K3BAs2 (C2/c), electrons by r2SCAN with spin–orbit coupling -> S at carrier concentration 1e+18 cm⁻³ and T = 900 K -698 μV/K, S at carrier concentration 1e+19 cm⁻³ and T = 900 K -500 μV/K, S at carrier concentration 1e+20 cm⁻³ and T = 900 K -303 μV/K, S at carrier concentration 1e+21 cm⁻³ and T = 900 K -114 μV/K